First-principles data

| formula | symmetry | theory | result |
|---|---|---|---|
| SrAu$_{5}$ | P6/mmm | r2SCAN meta-GGA | density 13.92 g/cm³; energy above competing phases -36 meV/atom; cohesive energy 3.64 eV/atom; states at Fermi level 0.34 per eV per atom |
| Ba$_{6}$Ni$_{2}$O$_{9}$ | I4/m | r2SCAN+U | density 5.94 g/cm³; energy above competing phases 18 meV/atom |
| LiCrB4 | P6/mmm | r2SCAN meta-GGA | density 3.36 g/cm³; cohesive energy 5.26 eV/atom; states at Fermi level 0.12 per eV per atom |
| Ba$_{2}$MnCrO$_{6}$ | R-3m | r2SCAN meta-GGA | density 6.27 g/cm³; energy above competing phases 49 meV/atom; cohesive energy 5.39 eV/atom; states at Fermi level 0.26 per eV per atom |